F6KLi2Tl [R3] / r2SCAN / unit cell volume (hexagonal axes) 380.1 Å³ / number of atoms in the cell 30 / volume per atom 12.67 Å³
MnRh2Te4 [Fd-3m] / r2SCAN+rVV10 / unit cell volume (56 atoms) 1407 Å³
MgO5Zr2 [Cmcm] / SevenNet-0+D3(BJ) (machine-learned potential) / unit cell volume (Z = 4) 437.9 Å³
Ge2MoSi2W [Cm] / r2SCAN / cell volume 170.6 Å³ / number of formula units Z 2
C4H10N12O2 [Cc] / r2SCAN+rVV10 / cell volume V (Z = 4) 1004 Å³ / volume per atom 8.960 Å³
AgSi2V [P4/mmm] / HISS+SOC / volume of the conventional unit cell (4 atoms) 57.98 Å³
carbon dioxide (CO2) [P4_2/mnm] / PBEsol+D3(BJ)-ATM / unit-cell volume 90.15 Å³ / number of formula units Z 2
AsC2InTi4 [P-6m2] / HSE06 / unit cell volume 111.7 Å³ / number of atoms in the cell 8 / volume per atom 13.96 Å³